Calculated properties

TiSn4 [Cmmm]; HSE06+D3(BJ); volume of the conventional unit cell 237.4 Å³; number of formula units Z 2
YGe2 [I41/amd]; PET-OMat-S (machine-learned potential); volume of the conventional unit cell (12 atoms) 264.1 Å³; volume per atom 22.01 Å³
Yb3Ag2Te4 [F-43m]; r2SCAN+rVV10; volume of the conventional unit cell 2033 Å³; number of formula units Z 8; volume per atom 28.23 Å³
WTiMo2S8 [P-6m2]; HSE06+D3(BJ); volume of the conventional unit cell (12 atoms) 203.7 Å³